First-principles data

Task: estimate the r2SCAN+rVV10 result for CdZnAs4 (space group F222) (temperature: 300).
Answer: κ$_{ph}$ ∥ c (300 K, BTE, r2SCAN) 4.79 W m⁻¹ K⁻¹

Q: What does r²SCAN give for rhombohedral AuGaO$_2$ (space group R$\bar{3}$m) (temperature: 300)?
A: The κ$_{ph}$ ∥ c (300 K, BTE, r2SCAN) is 27.69 W m⁻¹ K⁻¹.

Q: What does r²SCAN give for LaHfTaO6 (space group Pna21) (temperature: 300)?
A: The κ$_{ph}$ ∥ c (300 K, BTE, r2SCAN) is 8.08 W m⁻¹ K⁻¹.

Task: estimate the r²SCAN result for ZrMo2N4 (space group Cc) (temperature: 300).
Answer: κ$_{ph}$ ∥ c (300 K, BTE, r2SCAN) 25.16 W m⁻¹ K⁻¹

Q: What does r²SCAN give for tetragonal BeSiS$_3$ (space group P4$_2$/mcm) (temperature: 300)?
A: The κ$_{ph}$ ∥ c (300 K, BTE, r2SCAN) is 20.11 W m⁻¹ K⁻¹.

Q: What does r²SCAN give for Ag4MgCdGe2Te8 (space group P-4) (temperature: 300)?
A: The κ$_{ph}$ ∥ c (300 K, BTE, r2SCAN) is 0.91 W m⁻¹ K⁻¹.

Q: What does r2SCAN+rVV10 give for rhombohedral Ag$_3$Au$_3$Ta$_2$Te$_8$ (space group R3m) (temperature: 300)?
A: The κ$_{ph}$ ∥ c (300 K, BTE, r2SCAN) is 1.48 W m⁻¹ K⁻¹.

Q: What does r²SCAN give for Ag2CdSiTe4 (space group I-4) (temperature: 300)?
A: The κ$_{ph}$ ∥ c (300 K, BTE, r2SCAN) is 1.03 W m⁻¹ K⁻¹.